DFT results

Q: What does rVV10 give for C₆H₉GaF₃NO (P2₁/c)?
A: The lowest Γ-point phonon frequency excluding acoustic modes (imaginary reported as negative) is 38.83 cm^-1.

Task: estimate the HISS result for TiAgF6 (P-1) (+0.5% biaxial strain in the (001) plane).
Answer: lowest Γ-point phonon frequency excluding acoustic modes (imaginary reported as negative) 40.40 cm^-1

Task: estimate the PET-OMAD-S (machine-learned potential) result for TiSi (P4/mmm).
Answer: lowest Γ-point phonon frequency excluding acoustic modes (imaginary reported as negative) 252.5 cm^-1

Task: estimate the PBEsol result for AgAlTe2 (R-3m).
Answer: lowest Γ-point phonon frequency excluding acoustic modes (imaginary reported as negative) 40.47 cm^-1

Q: What does HSE06 give for K2TiRuO6 (Fm-3m)?
A: The lowest Γ-point phonon frequency excluding acoustic modes (imaginary reported as negative) is 196.9 cm^-1.

Task: estimate the PET-OMAD-S (machine-learned potential) result for YScInN3 (P3m1).
Answer: lowest Γ-point phonon frequency excluding acoustic modes (imaginary reported as negative) 106.7 cm^-1

Q: What does PBEsol give for Pb₅Ge₂S₅Se₂ (R3m)?
A: The lowest Γ-point phonon frequency excluding acoustic modes (imaginary reported as negative) is -61.54 cm^-1.

Q: What does PBEsol give for Gd₄Pd₃PtBi₄ (P4̄3m)?
A: The lowest Γ-point phonon frequency excluding acoustic modes (imaginary reported as negative) is 74.42 cm^-1.